Computed values

tetragonal Sc6CuAuIn4 (I4/mmm) by MACE-MPA-0 (machine-learned potential) => volume of the conventional unit cell (Z = 2) 512.3 Å³, volume per atom 21.34 Å³
orthorhombic Si (Cmcm) by r2SCAN => volume of the conventional unit cell 161.3 Å³, number of atoms in the cell 8, volume per atom 20.16 Å³
tetragonal Li2BeSiO4 (I-42m) by r2SCAN => volume of the conventional unit cell 138.1 Å³, number of atoms in the cell 16
TaW2Ru (C2/m) by r2SCAN => volume of the conventional unit cell (8 atoms) 126.3 Å³, volume per atom 15.79 Å³
hexagonal Pd2Si by r2SCAN => volume of the conventional unit cell (Z = 3) 126.9 Å³
monoclinic Ag2HgSiTe3Se (Cm) by r2SCAN+rVV10 => volume of the conventional unit cell 468.6 Å³, number of formula units Z 2, volume per atom 29.29 Å³
NiNb2N4 (P1) by r2SCAN => volume of the conventional unit cell (7 atoms) 80.01 Å³
tetragonal In3AlP4 (P-4m2) by r2SCAN => volume of the conventional unit cell (8 atoms) 194.3 Å³, volume per atom 24.28 Å³
Cs2CdSnTeSe3 (Cmm2) by PBEsol => volume of the conventional unit cell 1082 Å³, number of formula units Z 4
hexagonal PbTe (P63/mmc) by PBEsol => volume of the conventional unit cell (Z = 2) 134.8 Å³
defect chalcopyrite HgIn2Te4 by B3LYP => volume of the conventional unit cell (Z = 2) 547.7 Å³
orthorhombic TiCoSi (Pnma) by PBE => volume of the conventional unit cell 156.3 Å³, number of formula units Z 4
hexagonal TaTiPtAl3 (P63mc) by PBEsol => volume of the conventional unit cell 183.3 Å³, number of atoms in the cell 12
monoclinic Rb2Pu2O7 (P21/c) by r2SCAN+U => volume of the conventional unit cell 380.6 Å³, number of atoms in the cell 22
hexagonal Y3Pd2PtIn3 (P-62m) by r2SCAN => volume of the conventional unit cell (Z = 1) 196.2 Å³, volume per atom 21.80 Å³
rhombohedral HgZn3S2Te2 (R3m) by PBEsol => volume of the conventional unit cell (hexagonal axes) 595.5 Å³, number of formula units Z 3, volume per atom 24.81 Å³
monoclinic Ga3Al3Sb2PAs3 (Cm) by HSE06 => volume of the conventional unit cell (Z = 2) 583.3 Å³
cubic Nb4Mn4Ni4Zn3Ga (P-43m) by MACE-MPA-0 (machine-learned potential) => volume of the conventional unit cell 220.7 Å³, number of atoms in the cell 16
CuBiNF (P3m1) by BLYP => volume of the conventional unit cell (4 atoms) 74.37 Å³, volume per atom 18.59 Å³
vacancy-ordered double perovskite Cs2HfCl6 by PW91 => volume of the conventional unit cell (Z = 4) 1229 Å³
wurtzite AlN by PBEsol => volume of the conventional unit cell 42.16 Å³, number of formula units Z 2, volume per atom 10.54 Å³
Zn4SSe2Te (Amm2) by PBEsol => volume of the conventional unit cell 366.3 Å³, number of atoms in the cell 16
trigonal K2O (P-3m1) by B3PW91 => volume of the conventional unit cell (3 atoms) 101.1 Å³, volume per atom 33.69 Å³
tetragonal Nb2Ge (P4/nmm) by r2SCAN => volume of the conventional unit cell (6 atoms) 103.2 Å³